Calculations on BaMgS2 [Cmcm, no. 63] with r²SCAN+rVV10 yield a field gradient Vzz (Ba) of 4.05 ×10²¹ V/m², a field gradient's asymmetry (Ba) of 0.40, a quadrupole coupling size (Ba) of 23.1 MHz, a highest NQR line (Ba) of 11.9 MHz, a field gradient Vzz (Mg) of 0.71 ×10²¹ V/m² and a field gradient's asymmetry (Mg) of 0.43.
Calculations on Mg2Ag3Sn [P2/m] with r2SCAN meta-GGA yield a field gradient Vzz (Sn) of 5.79 ×10²¹ V/m² and a field gradient's asymmetry (Sn) of 0.93.
With r²SCAN+rVV10, we obtain for Sb(HF2)F4 [C2/m] a field gradient Vzz (Sb) of 26.9 ×10²¹ V/m², a field gradient's asymmetry (Sb) of 0.05, a quadrupole coupling size (Sb) of 354 MHz, a highest NQR line (Sb) of 106 MHz, a field gradient Vzz (H) of 0.98 ×10²¹ V/m² and a field gradient's asymmetry (H) of 0.23.
With r2SCAN meta-GGA, we obtain for MnNiRh2 [I-4m2, no. 119] a field gradient Vzz (Mn) of 0.41 ×10²¹ V/m², a field gradient's asymmetry (Mn) of 0.00, a quadrupole coupling size (Mn) of 3.29 MHz, a highest NQR line (Mn) of 0.987 MHz, a field gradient Vzz (Ni) of 0.42 ×10²¹ V/m² and a field gradient's asymmetry (Ni) of 0.00.
With r2SCAN meta-GGA, we obtain for ZrMnCoP2 [I-4m2, no. 119] a field gradient Vzz (P) of 4.71 ×10²¹ V/m² and a field gradient's asymmetry (P) of 0.59.
With r²SCAN+rVV10, we obtain for Fr2EuAgBr6 [Fm-3m, no. 225] a field gradient Vzz (Fr) of -0.37 ×10²¹ V/m², a field gradient's asymmetry (Fr) of 0.00, a field gradient Vzz (Ag) of -0.30 ×10²¹ V/m², a field gradient's asymmetry (Ag) of 0.00, a field gradient Vzz (Br) of 15.7 ×10²¹ V/m² and a field gradient's asymmetry (Br) of 0.05.
Calculations on RbHoP4O12 [P2_1/c, no. 14] with r2SCAN meta-GGA yield a field gradient Vzz (Rb) of -3.14 ×10²¹ V/m², a field gradient's asymmetry (Rb) of 0.46, a quadrupole coupling size (Rb) of 10.1 MHz and a highest NQR line (Rb) of 5.24 MHz.
With r2SCAN meta-GGA, we obtain for LaMnSi2 [Cmcm] a field gradient Vzz (La) of -0.75 ×10²¹ V/m², a field gradient's asymmetry (La) of 0.42, a quadrupole coupling size (La) of 3.74 MHz, a highest NQR line (La) of 0.787 MHz, a field gradient Vzz (Mn) of -1.06 ×10²¹ V/m² and a field gradient's asymmetry (Mn) of 0.10.
With r2SCAN meta-GGA, we obtain for YRhIr [Imma] a field gradient Vzz (Y) of -0.61 ×10²¹ V/m², a field gradient's asymmetry (Y) of 0.93, a field gradient Vzz (Rh) of -7.71 ×10²¹ V/m² and a field gradient's asymmetry (Rh) of 0.06.
Calculations on Pd6CuIn5 [Immm] with r2SCAN meta-GGA yield a field gradient Vzz (Cu) of 0.35 ×10²¹ V/m², a field gradient's asymmetry (Cu) of 0.18, a quadrupole coupling size (Cu) of 1.84 MHz and a highest NQR line (Cu) of 0.927 MHz.
With r2SCAN meta-GGA, we obtain for MgPaSbO6 [P-31c, no. 163] a field gradient Vzz (Mg) of 0.43 ×10²¹ V/m², a field gradient's asymmetry (Mg) of 0.00, a quadrupole coupling size (Mg) of 2.05 MHz, a highest NQR line (Mg) of 0.616 MHz, a field gradient Vzz (Pa) of -18.5 ×10²¹ V/m² and a field gradient's asymmetry (Pa) of 0.00.
Calculations on RbNa4I5 [C2/m, no. 12] with r²SCAN+rVV10 yield a field gradient Vzz (Rb) of 1.75 ×10²¹ V/m², a field gradient's asymmetry (Rb) of 0.50, a quadrupole coupling size (Rb) of 5.64 MHz and a highest NQR line (Rb) of 2.93 MHz.
Calculations on SrAgGe [Imm2, no. 44] with r2SCAN meta-GGA yield a field gradient Vzz (Ag) of 18.6 ×10²¹ V/m², a field gradient's asymmetry (Ag) of 0.13, a field gradient Vzz (Ge) of 10.4 ×10²¹ V/m², a field gradient's asymmetry (Ge) of 0.00, a quadrupole coupling size (Ge) of 49.3 MHz and a highest NQR line (Ge) of 8.22 MHz.
With r2SCAN meta-GGA, we obtain for YZr7 [Fm-3m, no. 225] a field gradient Vzz (Y) of 0.00 ×10²¹ V/m².
With r2SCAN meta-GGA, we obtain for Ti5MnRu4 [P4/mmm, no. 123] a field gradient Vzz (Mn) of 0.58 ×10²¹ V/m², a field gradient's asymmetry (Mn) of 0.00, a quadrupole coupling size (Mn) of 4.64 MHz and a highest NQR line (Mn) of 1.39 MHz.
With r2SCAN meta-GGA, we obtain for NbVCP [P6_3mc, no. 186] a field gradient Vzz (Nb) of 1.27 ×10²¹ V/m², a field gradient's asymmetry (Nb) of 0.00, a quadrupole coupling size (Nb) of 9.82 MHz, a highest NQR line (Nb) of 1.64 MHz, a field gradient Vzz (V) of 0.27 ×10²¹ V/m² and a field gradient's asymmetry (V) of 0.00.
With r2SCAN meta-GGA, we obtain for Hf8MnPd3 [P4/mmm, no. 123] a field gradient Vzz (Mn) of -1.24 ×10²¹ V/m², a field gradient's asymmetry (Mn) of 0.00, a quadrupole coupling size (Mn) of 9.90 MHz and a highest NQR line (Mn) of 2.97 MHz.
With r²SCAN+U, we obtain for LaFeIrO6 [P312, no. 149] a field gradient Vzz (O) of 6.36 ×10²¹ V/m², a field gradient's asymmetry (O) of 0.24, a quadrupole coupling size (O) of 3.94 MHz and a highest NQR line (O) of 1.17 MHz.
With r2SCAN meta-GGA, we obtain for SrZnOTe [Pnma, no. 62] a field gradient Vzz (Te) of -16.8 ×10²¹ V/m² and a field gradient's asymmetry (Te) of 0.28.
With r2SCAN meta-GGA, we obtain for FeCu4Zn5 [P4/mmm, no. 123] a field gradient Vzz (Fe) of 5.13 ×10²¹ V/m² and a field gradient's asymmetry (Fe) of 0.00.
Calculations on C12H12Cl2N2O4S [P-1, no. 2] with r²SCAN+rVV10 yield a field gradient Vzz (S) of -1.79 ×10²¹ V/m², a field gradient's asymmetry (S) of 0.74, a quadrupole coupling size (S) of 3.00 MHz and a highest NQR line (S) of 1.63 MHz.
Calculations on BaTaAsO6 [P312, no. 149] with r2SCAN meta-GGA yield a field gradient Vzz (Ba) of -11.2 ×10²¹ V/m², a field gradient's asymmetry (Ba) of 0.00, a quadrupole coupling size (Ba) of 63.7 MHz, a highest NQR line (Ba) of 31.8 MHz, a field gradient Vzz (Ta) of 14.9 ×10²¹ V/m² and a field gradient's asymmetry (Ta) of 0.00.
Calculations on Y4CuGa3 [P4/mmm, no. 123] with r2SCAN meta-GGA yield a field gradient Vzz (Y) of 0.27 ×10²¹ V/m², a field gradient's asymmetry (Y) of 0.97, a field gradient Vzz (Cu) of -0.11 ×10²¹ V/m², a field gradient's asymmetry (Cu) of 0.00, a quadrupole coupling size (Cu) of 0.605 MHz and a highest NQR line (Cu) of 0.302 MHz.
With r²SCAN+U, we obtain for SrMgNi(PO4)2 [P-1] a field gradient Vzz (Sr) of 6.80 ×10²¹ V/m², a field gradient's asymmetry (Sr) of 0.93, a quadrupole coupling size (Sr) of 50.2 MHz, a highest NQR line (Sr) of 7.75 MHz, a field gradient Vzz (Mg) of -1.92 ×10²¹ V/m² and a field gradient's asymmetry (Mg) of 0.64.